Calculated properties

According to SevenNet-l3i5 (machine-learned potential), YCuO3 in R-3c has a volume of the unit cell (hexagonal axes, Z = 6) of 328.9 Å³ and a volume per atom of 10.96 Å³.

At the GGA-PBE level, B2 AlRu shows a volume of the unit cell (2 atoms) of 27.06 Å³.

At the rev-vdW-DF2 level, V₂TiSe₄Te₂ in P6̄m2, No. 187 shows a volume of the unit cell (Z = 1) of 203.3 Å³ and a volume per atom of 22.59 Å³.

At the r²SCAN+rVV10 level, GaAl₂P₃ in Cc, No. 9 shows a volume of the unit cell (Z = 4) of 487.2 Å³.

At the PBE+D3(BJ) level, defect chalcopyrite HgGa₂Se₄ shows a volume of the unit cell of 359.6 Å³ and a number of atoms in the cell of 14.

At the r²SCAN+D4 level, Li₂MgZnN₂ in R3m, No. 160 shows a volume of the unit cell (hexagonal axes) of 175.9 Å³ and a number of formula units Z of 3.

At the r²SCAN level, ScRhSb in F4̄3m, No. 216 shows a volume of the unit cell (12 atoms) of 248.3 Å³ and a volume per atom of 20.69 Å³.

At the r²SCAN+rVV10 level, CoGa₂Se₃ in P3̄m1, No. 164 shows a volume of the unit cell (72 atoms) of 1554 Å³.

According to GGA-PBEsol, HfNbSi₂ in P4/mmm, No. 123 has a volume of the unit cell of 70.02 Å³ and a number of atoms in the cell of 4.

At the r²SCAN level, YIrPtGe2 in P4/nmm shows a volume of the unit cell (Z = 2) of 180.1 Å³.

At the r²SCAN level, Be₂CdZnSe₄ in Cm, No. 8 shows a volume of the unit cell of 337.2 Å³, a number of formula units Z of 2 and a volume per atom of 21.07 Å³.

According to GGA-PBEsol, MgAuP in P6₃/mmc, No. 194 has a volume of the unit cell (Z = 2) of 107.7 Å³.

According to r²SCAN, Zn₄Se₃S in R3m, No. 160 has a volume of the unit cell (hexagonal axes) of 526.1 Å³ and a number of atoms in the cell of 24.

At the SevenNet-0 (machine-learned potential) level, antifluorite Mg2Sn in Fm-3m shows a volume of the unit cell of 316.6 Å³ and a number of atoms in the cell of 12.

At the r²SCAN level, ScPt6Cu5 in P2/m shows a volume of the unit cell of 168.5 Å³ and a number of formula units Z of 1.

According to r²SCAN, ZnSe has a volume of the unit cell of 181.8 Å³ and a number of atoms in the cell of 8.